DFT results

Formula; Space group; Method; Result
orthorhombic Dy5CoSb2; Pnma; r2SCAN+rVV10; "largest spin moment within a sphere without 4f moments 0.69 μB; best other order less best altermagnet -7.3 meV per magnetic atom"
orthorhombic Er2Cu2O5; Pna2_1; r2SCAN+U; "largest spin moment within a sphere without 4f moments 0.67 μB; mean spin splitting in the top 1 eV of filled states 0.009 eV; mean spin splitting in the bottom 1 eV of empty states 0.00 eV; best other order less best altermagnet 0.3 meV per magnetic atom"
NdCr4Al8; I4/mmm; r2SCAN; "largest spin moment within a sphere without 4f moments 2.97 μB; best other order less best altermagnet -198 meV per magnetic atom"